First-principles data

1. LiSr2NH2 in Pnma, at 300 K: r²SCAN median mean free path of heat-carrying phonons 34 nm, thermal-conductivity-weighted median phonon group velocity 2.5 km/s, median relaxation time of heat-carrying phonons 12 ps
2. defect chalcopyrite cadmium indium telluride, calculated at 600 K: r2SCAN+rVV10 median mean free path of heat-carrying phonons 26 nm, thermal-conductivity-weighted median phonon group velocity 1.4 km/s, median relaxation time of heat-carrying phonons 16 ps
3. ordered BeGe₀.₅Si₀.₅P₂ in I4̄, no. 82, calculated at 600 K: r²SCAN median mean free path of heat-carrying phonons 240 nm, thermal-conductivity-weighted median phonon group velocity 4.1 km/s, median relaxation time of heat-carrying phonons 50 ps
4. TiMg₆O₈ in Fm3̄m, no. 225, calculated at 600 K: r²SCAN median mean free path of heat-carrying phonons 16 nm, thermal-conductivity-weighted median phonon group velocity 5.3 km/s, median relaxation time of heat-carrying phonons 2.9 ps